First-principles data

tetragonal Pt4GaSn (P4/mmm) by DFT (r2SCAN) => resistivity times mean free path along worst axis 9.86 ×10⁻¹⁶ Ω m²
monoclinic Y6AuS5 (C2/m) by DFT (r2SCAN) => resistivity times mean free path along worst axis 41.8 ×10⁻¹⁶ Ω m²
monoclinic CaPt3Si2 (C2/m) by DFT (r2SCAN) => resistivity times mean free path along worst axis 49.1 ×10⁻¹⁶ Ω m²
orthorhombic Sr4IrZn3 (Pmm2) by DFT (r2SCAN) => resistivity times mean free path along worst axis 62.4 ×10⁻¹⁶ Ω m²
tetragonal AcMgHgH (P4/nmm) by DFT (r2SCAN) => resistivity times mean free path along worst axis 39.2 ×10⁻¹⁶ Ω m²
rhombohedral Sc4Pt3Ag (R-3m) by DFT (r2SCAN) => resistivity times mean free path along worst axis 13.2 ×10⁻¹⁶ Ω m²
rhombohedral Ca3Pd7In2 (R-3m) by DFT (r2SCAN) => resistivity times mean free path along worst axis 25.9 ×10⁻¹⁶ Ω m²
Sc8Cu2Au (C2/m) by DFT (r2SCAN) => resistivity times mean free path along worst axis 99.3 ×10⁻¹⁶ Ω m²
orthorhombic YZr2 (Cmcm) by DFT (r2SCAN) => resistivity times mean free path along worst axis 59.7 ×10⁻¹⁶ Ω m²
tetragonal BiIn4Te3 (I4/mmm) by r²SCAN+rVV10 => resistivity times mean free path along worst axis 17.5 ×10⁻¹⁶ Ω m²
monoclinic Sc2CuSi2 (C2/m) by DFT (r2SCAN) => resistivity times mean free path along worst axis 29.2 ×10⁻¹⁶ Ω m², spin polarisation of current 18 %
MnRh2 (Pnma) by DFT (r2SCAN) => resistivity times mean free path along worst axis 25.7 ×10⁻¹⁶ Ω m²